- Ti5Al11 (P4mm): DFT-r2SCAN density 3.55 g/cm³, E_hull (compound itself excluded from the hull) 17 meV atom⁻¹, atomisation energy per atom 4.38 eV atom⁻¹, Fermi-level density of states 0.39 per eV per atom
- BeMnO2 (Pna21): r2SCAN+U density 4.17 g/cm³, E_hull (compound itself excluded from the hull) 49 meV atom⁻¹
- Cs2MgMn2Te4 (cesium magnesium manganese telluride) (P42/nnm): r2SCAN+rVV10 density 4.76 g/cm³, E_hull (compound itself excluded from the hull) 34 meV atom⁻¹, atomisation energy per atom 3.27 eV atom⁻¹
- Sr2Pd3O4Cl2 (I4/mmm): DFT-r2SCAN density 5.01 g/cm³, E_hull (compound itself excluded from the hull) 253 meV atom⁻¹, atomisation energy per atom 4.19 eV atom⁻¹, Fermi-level density of states 0.39 per eV per atom
- Pb2HfF8 (lead hafnium fluoride) (Pnma): DFT-r2SCAN density 8.16 g/cm³, E_hull (compound itself excluded from the hull) -1 meV atom⁻¹, atomisation energy per atom 5.01 eV atom⁻¹
- Ba2NF (I41/amd): r2SCAN+rVV10 density 5.62 g/cm³, E_hull (compound itself excluded from the hull) 43 meV atom⁻¹, atomisation energy per atom 4.52 eV atom⁻¹
- AgHS (P213): DFT-r2SCAN density 3.66 g/cm³, E_hull (compound itself excluded from the hull) 44 meV atom⁻¹, atomisation energy per atom 2.82 eV atom⁻¹
- CdB21N21 (P3): r2SCAN+D4 density 2.09 g/cm³, E_hull (compound itself excluded from the hull) 38 meV atom⁻¹
- Ta3VN6 (tantalum vanadium nitride) (Cmm2): DFT-r2SCAN density 11.37 g/cm³, E_hull (compound itself excluded from the hull) 170 meV atom⁻¹, atomisation energy per atom 6.85 eV atom⁻¹, Fermi-level density of states 0.02 per eV per atom
- MgNi2O4 (magnesium nickel oxide) (I41/amd): DFT-r2SCAN density 4.93 g/cm³, atomisation energy per atom 4.81 eV atom⁻¹, Fermi-level density of states 0.03 per eV per atom
- cadmium(II) sulfate (CdSO4) (Cmcm): r2SCAN+rVV10 density 4.49 g/cm³, E_hull (compound itself excluded from the hull) 9 meV atom⁻¹, atomisation energy per atom 4.21 eV atom⁻¹; vs measured: CdSO4 (Pmn21): density 4.691 g/cm³ (293 K)
- NbRhSi (Pnma): DFT-r2SCAN density 8.47 g/cm³, E_hull (compound itself excluded from the hull) -150 meV atom⁻¹, atomisation energy per atom 6.45 eV atom⁻¹, Fermi-level density of states 0.19 per eV per atom
- KSrMoN3 (Cc): BEEF-vdW density 3.66 g/cm³
- NeCs2PdBr6 (Fm-3m): r2SCAN+rVV10 density 4.55 g/cm³, E_hull (compound itself excluded from the hull) 21 meV atom⁻¹, atomisation energy per atom 2.55 eV atom⁻¹
- Tl2Ni2BrCl5 (P4/mmm): r2SCAN+rVV10 density 5.78 g/cm³, E_hull (compound itself excluded from the hull) 44 meV atom⁻¹, atomisation energy per atom 3.33 eV atom⁻¹
- K4NaTlO4 (potassium sodium thallium oxide) (I222): DFT-r2SCAN density 3.85 g/cm³, atomisation energy per atom 3.05 eV atom⁻¹